First-principles data

YCu2InO4 [P-3m1] / r2SCAN meta-GGA / bulk modulus B: 132 GPa
tetragonal zircon BiVO4, on the r2SCAN structure / RPA (remark: Reuss's bound; only a stand-in for this quantity) / bulk modulus B: 127 GPa [measured: BiVO4 (C2/c): bulk modulus = 150 GPa]
NiAs-type NbS / DFT (PBEsol) / bulk modulus B: 200 GPa
ScRu2Ge [P4/mmm] / r2SCAN meta-GGA / bulk modulus B: 199 GPa